{"formula": "ternary skutterudite Rh2Ge3Se3", "case": "temperature: 600, carriers: holes, doping: 19", "xc": "r²SCAN", "P-wave modulus (AMSET input) [GPa]": 201}
{"formula": "NaHgCdInTe4", "sg": "I-4", "case": "temperature: 600, bands: hse06, carriers: holes, doping: 19", "xc": "strained cells' stresses (r2SCAN)", "P-wave modulus (AMSET input) [GPa]": 44}